Calculated properties

C14H10N6S4Zn [P2_12_12, No. 18] was studied in r2SCAN+rVV10, where its mean Bader basin volume (Zn) equals 11.1 Å³, its mean Bader basin volume (C) equals 10.4 Å³, its mean Bader basin volume (N) equals 18.1 Å³, its mean Bader basin volume (H) equals 5.1 Å³ and its mean Bader basin volume (S) equals 30.7 Å³.
B2Nb2Ru5Sb [P4/mbm, No. 127] was studied in r²SCAN, where its quadrupole coupling size (B) equals 0.194 MHz, its highest NQR line (B) equals 0.112 MHz, its field gradient Vzz (Sb) equals 14.7 ×10²¹ V/m², its field gradient's asymmetry (Sb) equals 0.00, its quadrupole coupling size (Sb) equals 194 MHz and its highest NQR line (Sb) equals 58.1 MHz.
Within HSE, a substitutional boron impurity at the aluminum site (B_{Al}) in a-Al2MgO4 (site average) (remark: this method failed its lab check; a learned potential made the glass; the carrier often lies away from the defect) is found to have a transition level above valence band (+1/0) of 0.70 eV and a transition level below conduction band (+1/0) of 4.48 eV.
C21H21ClSn [R3, No. 146] was studied in r2SCAN+rVV10, where its mean Bader basin volume (Sn) equals 17.3 Å³, its mean Bader basin volume (C) equals 11.7 Å³, its mean Bader basin volume (H) equals 7.0 Å³ and its mean Bader basin volume (Cl) equals 35.1 Å³.
Within r2SCAN with HSE06 band edges, a native indium interstitial (In_{i}) in In2O5Ra2 [Ima2, No. 46] (under the most favorable growth conditions for the defect) (remark: further charges may be stable) is found to have a formation energy with Fermi level at valence band top (charge +3) of -2.38 eV.
Within r²SCAN, C migration by the vacancy mechanism in Y3Al5O12 [Ia-3d] (garnet, on O's site, paired with a vacancy of O, charge 0) is found to have a migration barrier (in all three dimensions) of 2.87 eV.
MnO8Se2Zn [I-4m2, No. 119] was studied in r2SCAN with spin–orbit coupling, where its magnetic anisotropy energy equals 0.012 meV per magnetic atom.
Within HSE06 with spin–orbit coupling, electrons in La3O6Rh [R-3, No. 148] (remark: The electrons are so heavy that they may hop rather than move in bands, which the calculation assumes) is found to have a highest power factor over relaxation time (300 K) of 8.5 ×10¹⁰ W/(m K² s), a highest power factor over relaxation time (600 K) of 8.4 ×10¹⁰ W/(m K² s) and a highest power factor over relaxation time (900 K) of 7.0 ×10¹⁰ W/(m K² s).
Within r2SCAN+rVV10, Im-3m V(110) on P21/m PbTi3O7(001) (remark: this method failed a lab check: work of separation) is found to have a work of separation of 2.97 J/m².
AuFeO6Sr2 [C2/m, No. 12] was studied in r2SCAN+U shifted to the HSE06 gap, where its refractive index at long wavelengths equals 2.76, its electronic permittivity equals 7.60, its refractive index at 589 nm equals 3.28, its birefringence at long wavelengths equals 0.048, its birefringence at 589 nm equals 0.095 and its onset of direct absorption at 1 per μm equals 2.31 eV.
DyO2Rb [R-3m, No. 166] was studied in r²SCAN (remark: 4f levels left out), where its energy above hull equals 0.0 meV/atom and its density equals 6.82 g/cm³.
cubic CuI(110)/cubic TmNiSb(110) was studied in r2SCAN+rVV10, where its work of separation equals 1.57 J/m², its shortest distance across equals 2.53 Å and its interface dipole equals 0.66 eV.
B3 BeSe was studied in an optimally tuned hybrid (PBE-based, with a spin-orbit correction), where its computed excess of the least direct gap over the band gap, by the optimally tuned hybrid equals 2.07 eV.
Within r2SCAN+rVV10 with HSE06 band edges, monoclinic Bi2O3(010) deposited on monoclinic CaAl4O7(110) is found to have a valence offset (film less substrate) of 1.81 eV and a conduction offset (film less substrate) of -1.01 eV.
La2S2Se [P-3m1, No. 164] was studied in HSE, where its electronic permittivity equals 6.09, its refractive index equals 2.47, its birefringence equals 0.033, its reflectance below the gap equals 0.179 and its electronic polarisability equals 20.9 Å³ per formula unit.
Ba3STe2 [P-3m1, No. 164] was studied in r2SCAN+rVV10, where its bulk over shear modulus equals 1.76, its longitudinal sound speed equals 3.60 km/s, its transverse sound speed equals 2.05 km/s, its mean sound speed equals 2.28 km/s, its Debye temperature equals 199 K and its minimum lattice thermal conductivity equals 0.37 W/(m K).
Within r²SCAN, Ag5F [Cmmm, No. 65] is found to have a colour CIELAB (L*) of 79, a colour CIELAB (a*) of 7, a colour CIELAB (b*) of 18 and a colour CIELAB (C*) of 19.
Within HSE, AgF6P [R-3m, No. 166] is found to have a computed band gap of 5.80 eV.
Within r²SCAN, Ag2AuGaY4 [R-3m, No. 166] is found to have an elastic constant (C11) of 121 GPa, an elastic constant (C12) of 58.8 GPa, an elastic constant (C13) of 53.5 GPa, an elastic constant (C33) of 126 GPa, an elastic constant (C44) of 29.0 GPa and an elastic constant (C14) of -8.9 GPa.
Within r²SCAN, Ca6LiN3Na2Se3 [C2/m, No. 12] is found to have an electron effective mass of 0.46 m_e.
Within r2SCAN+rVV10 with HSE06 band edges, Fm-3m SrF2(111) on Pnma Bi2S3(100), fit 2 is found to have a valence offset (film less substrate) of -3.82 eV and a conduction offset (film less substrate) of 3.62 eV.
Within r²SCAN, the ilmenite LiNbO3(10-17) surface (O termination above half a layer of Li, O and Nb2O2) is found to have a surface energy of 0.51 J/m2.
the F6HfPd(0001) surface [R-3, No. 148] (half a layer of Pd termination above 3 F) was studied in r²SCAN, where its moment within spheres of topmost atoms (Pd) equals 0.00 μB.
Within DFT-LDA, AuI7PbSn [P1, No. 1] is found to have a volume of 35.2 Å³/atom.